compound & space group & method & unit-cell volume [Å³] & number of formula units Z \\
\hline
Nb$_4$Co$_5$NiAl$_2$ & Amm2 & r2SCAN+rVV10 & 311.0 & 2 \\